Simulation summary

Task: estimate the r2SCAN+D4 result for (C2H6O)(Br2) (C2/c).
Answer: total spin moment 0.00 μB/formula unit